Computed values

Calculations on a (100) slab of Au1 Ge2 La1 Pd1 (space group P4/nmm) (4.4 Å film) with HSE12 (remark: doubtful: it includes the strain energy of another functional's geometry) yield a surface energy γ of 1.11 J/m².

With r²SCAN, we obtain for Al5 Ni1 Sc1 (space group P4/mmm) a L* of 80, a CIELAB a* of -1, a CIELAB b* of 3 and a colour coordinate C* (CIELAB) of 3.

With HSE06, we obtain for ZnGaAs3 (space group Pnn2) a computed direct band gap of 1.50 eV.

Calculations on O vacancy in Ta2O5 (space group Cm) (site 2a at 0.32 0 0.16, in the growth that favours it most) with r2SCAN with HSE06 band edges (remark: further charges may be stable) yield a formation energy in the +2 charge state with the Fermi level at the valence band maximum of -5.15 eV and a formation energy in the 0 charge state with the Fermi level at the valence band maximum of 2.49 eV.

With r²SCAN, we obtain for Ca4Sn2S3O5 (space group Pm) (+1% biaxial strain in the (001) plane, other dimensions held) an average electron effective mass of 0.35 mₑ.

With r2SCAN + SOC, we obtain for mobile electrons in double perovskite Ba2MgUO6 (remark: The undoped crystal's own electrons and holes change the coefficient by 10 μV/K or more up to 10¹⁸ per cm³ at 900 K, and the second set's often at heavier doping and lower temperature too. Those values hang on the gap, and on giving electrons and holes the same relaxation time. r2SCAN usually makes a gap too narrow. HSE06 gives these bands a gap of 3.63 eV; The electrons are so heavy that they may hop rather than move in bands, which the calculation assumes) a maximum power factor per unit relaxation time (PF/τ) at room temperature of 0.16 ×10¹⁰ W/(m K² s), a maximum power factor per unit relaxation time (PF/τ) at 600 K of 0.082 ×10¹⁰ W/(m K² s) and a maximum power factor per unit relaxation time (PF/τ) at 900 K of 0.055 ×10¹⁰ W/(m K² s).

Calculations on Ag1 Bi1 Mo2 O8 (space group I-4) with r2SCAN shifted to the HSE06 gap + SOC yield an optical absorption edge at 1 μm⁻¹ (direct transitions only) of 3.10 eV, a computed absorption onset energy minus bandgap of 0.10 eV, an optical absorption edge at 10 μm⁻¹ (direct transitions only) of 4.02 eV, an α_direct at λ = 589 nm of 0.00 per μm and a maximum theoretical PV efficiency for a 0.5-micrometer-thick absorber (direct absorption only) of 3.3 %.

Calculations on Rb2Sn2PSb (space group P3m1) with LDA yield a cell volume per atom of 32.8 Å3/atom.